DFT results

Crystal & Symmetry & Functional & Result \\
\hline
orthorhombic TaNbSi & Fmmm & SevenNet-l3i5 (machine-learned potential) & unit cell volume (Z = 8) 393.5 Å³ \\
NiCo2SnO6 & R-3 & r2SCAN+U+rVV10 & volume of the unit cell (hexagonal axes, 60 atoms) 582.6 Å³; volume per atom 9.710 Å³ \\
hexagonal SrPt$_{3}$Ag$_{2}$ & P6/mmm & r2SCAN meta-GGA & cell volume V 117.1 Å³; number of atoms in the cell 6 \\
rutile titanium(IV) oxide & - & PET-OMAD-S (machine-learned potential) & cell volume V (Z = 2) 61.90 Å³ \\
orthorhombic ordered ZrNCl$_{0.5}$Br$_{0.5}$ & Pmm2 & optB88-vdW & unit cell volume 124.3 Å³; number of atoms in the cell 6 \\
orthorhombic Pt$_{3}$Si & - & r2SCAN meta-GGA & unit cell volume 237.3 Å³; number of atoms in the cell 16 \\
hexagonal CaMg$_{4}$Mn & P$\bar{6}$m2 & MACE-MPA-0 (machine-learned potential) & conventional cell volume (12 atoms) 299.3 Å³; volume per atom 24.94 Å³ \\
orthorhombic NbTa$_{2}$W$_{3}$ & Cmm2 & HSE06 hybrid DFT & cell volume V 201.4 Å³; number of atoms in the cell 12 \\
tetragonal TaTiW$_{2}$ & P4$_{2}$/mmc & PET-OMat-S (machine-learned potential) & cell volume (Z = 4) 265.5 Å³ \\
tetragonal ZrSnO$_{4}$ & I4$_{1}$/a & GGA-PBEsol & cell volume (Z = 4) 272.7 Å³; volume per atom 11.36 Å³ \\
2H-gallium monophosphide & - & DFT-LDA & unit cell volume 78.13 Å³; number of formula units Z 2 \\
monoclinic Ni$_{2}$GeSi & P2$_{1}$/m & optB88-vdW & volume of the unit cell 105.6 Å³; number of formula units Z 2 \\
monoclinic MgGeP$_{2}$O$_{8}$ & C2/m & GGA-PBEsol & unit cell volume 253.5 Å³; number of formula units Z 2 \\
monoclinic Li$_{8}$TlPb$_{2}$BiO$_{12}$ & P2 & r2SCAN meta-GGA & unit cell volume 257.3 Å³; number of formula units Z 1 \\
tetragonal NaAgCdPbO$_{4}$ & I$\bar{4}$ & HSE06 hybrid DFT & conventional cell volume 270.4 Å³; number of formula units Z 2; volume per atom 16.90 Å³ \\
tetragonal ZrAuGe$_{2}$ & P4/mmm & PET-MAD-S 1.6 (machine-learned potential) & unit cell volume (Z = 1) 71.38 Å³ \\
hexagonal ZnMoN$_{2}$ & P6$_{3}$mc & r2SCANh & unit cell volume 83.28 Å³; number of formula units Z 2 \\
trigonal CaSnSeO$_{6}$ & P312 & PBEsol+D3(BJ) & volume of the unit cell 113.3 Å³; number of formula units Z 1; volume per atom 12.59 Å³ \\
rhombohedral PbSiAs$_{2}$ & R3m & PBE+D3(BJ) & unit cell volume (hexagonal axes) 337.9 Å³; number of formula units Z 3 \\
MgNb2Ir3 & P4/mmm & r2SCAN meta-GGA & conventional cell volume 93.78 Å³; number of formula units Z 1 \\
hexagonal In$_{2}$SnC & P6$_{3}$/mmc & BEEF-vdW & unit-cell volume (Z = 2) 168.3 Å³; volume per atom 21.04 Å³ \\
cubic Y$_{4}$P$_{2}$Se$_{3}$ & P$\bar{4}$3m & PET-MAD-S 1.6 (machine-learned potential) & cell volume (Z = 1) 288.1 Å³ \\
RbKTl2BrCl3 & Pm & PET-MAD-S 1.6 (machine-learned potential) & conventional cell volume 277.3 Å³; number of formula units Z 1 \\
rhombohedral Pb$_{3}$Te$_{2}$Br$_{2}$ & R$\bar{3}$m & vdW-DF-cx & volume of the conventional unit cell (hexagonal axes) 723.2 Å³; number of formula units Z 3; volume per atom 34.44 Å³ \\
rhombohedral ZnLaLuSiO$_{6}$ & R3 & SevenNet-0 (machine-learned potential) & volume of the conventional unit cell (hexagonal axes, Z = 3) 337.9 Å³ \\
orthorhombic Mg$_{2}$Ga & Pnma & r2SCAN meta-GGA & volume of the unit cell 237.5 Å³; number of formula units Z 4; volume per atom 19.79 Å³ \\
hexagonal ordered Hf$_{0.5}$Zr$_{0.5}$ & P$\bar{6}$m2 & rSCAN & unit cell volume (2 atoms) 45.57 Å³ \\
orthorhombic ZrCoH$_{2}$ & Cmmm & PET-OMat-S (machine-learned potential) & volume of the conventional unit cell 141.0 Å³; number of formula units Z 4 \\
hexagonal CoCu$_{2}$ & P$\bar{6}$m2 & GGA-PBEsol & volume of the conventional unit cell 66.09 Å³; number of atoms in the cell 6; volume per atom 11.02 Å³ \\
monoclinic Pd$_{5}$Si$_{2}$ & C2/c & r2SCAN meta-GGA & unit cell volume (Z = 4) 411.6 Å³ \\
rhombohedral CsTi$_{3}$SnBi$_{3}$ & R$\bar{3}$m & r2SCAN+rVV10 & cell volume (hexagonal axes) 1342 Å³; number of formula units Z 6 \\
Zr2Ge & I4/mcm & HSE06 hybrid DFT & unit-cell volume (12 atoms) 238.7 Å³; volume per atom 19.89 Å³ \\